When TaO₂At (Cmcm) is calculated with r²SCAN+rVV10, the Bader partial charge averaged over Ta sites is 2.82 e, the Bader partial charge averaged over O sites is -1.22 e and the Bader partial charge averaged over At sites is -0.37 e.